DFT results

Compound	Symmetry	Case	Functional	Remark	Conduction-band effective mass [m_0]	observed
CsRbLi4As2	Pmm2	-	MVS	-	0.32	-
scandium gallium niobium oxide (ScGaNb2O8)	No. 2	+1.5% (010) biaxial strain	PBEsol	doubtful	2.94	-
indium gallium nitride (InGa6N7)	No. 146	-	r2SCAN	-	0.15	-
lithium aluminum chromium sulfide (LiAlCr4S8)	No. 216	-	r2SCAN	-	1.10	-
C13H13NO2	P21	-	r2SCAN+rVV10	-	2.10	-
Tl5At2F3	No. 12	-	r2SCAN+rVV10	-	0.64	-
Am(OH)2Cl	No. 11	-	r2SCAN	-	31.00	-
C18H4Cl4N4S4	No. 2	at p = 2 GPa	r2SCAN+SOC	doubtful	1.42	-
Cd2MgSeTe2	No. 44	-	r2SCAN	-	0.13	-
magnesium gallium vanadium oxide (MgGaVO4)	No. 91	-	r2SCAN+U	-	4.40	-
ordered MgS0.6Te0.2Se0.2	No. 44	-	MS2	doubtful	0.33	-
Mg2SnPbS2Se2	Cm	-	optB88-vdW	doubtful	0.36	-
C26H28O4	No. 2	-	r2SCAN+rVV10	-	6.20	-
SnP2O7	No. 2	-	r2SCAN	-	0.69	-
FrTaN2	I-42d	-	r2SCAN	-	0.54	-
C6H14CuO8	No. 14	-	r2SCAN+rVV10	-	5.50	-
KNiAsO4	No. 148	-	r2SCAN+U	-	0.47	-
ordered SrCd0.5Zn0.5OSe	No. 156	-	r2SCAN	-	0.23	-
NbFeRuAl intermetallic	No. 216	-	r2SCAN	-	0.21	-
Na2N3I	P4/mbm	-	PBEsol	-	0.46	-
MgZnSe2	R3m	-	PBEsol	-	0.12	-
cadmium selenide (CdSe)	No. 166	-	LDA	-	0.11	CdSe (P63mc): electron mass 0.13 m_e (mean value)
rubidium lithium cadmium selenide (RbLiCdSe2)	No. 119	-	PBEsol	-	0.17	-
ordered Ga0.8Al0.2As	No. 44	-	r2SCAN	-	0.07	-
ordered Mg0.5Hg0.5SnP2	No. 82	-	LMBJ	-	0.12	-
cesium sodium manganese hydride (CsNaMnH6)	No. 216	-	N12-SX	-	2.67	-
CrP2O6	No. 15	-	r2SCAN+U	-	2.70	-
strontium silver gallium fluoride (SrAg2GaF8)	No. 10	-	r2SCAN	-	4.50	-
Pa2N3H	C2/m	-	r2SCAN	-	4.90	-
C24H15F6O8NS8	No. 2	-	rVV10	-	3.61	-
C16H11F3O	No. 2	-	r2SCAN+rVV10	-	8.60	-
LuAgOSe	No. 129	-	LDA	-	0.15	-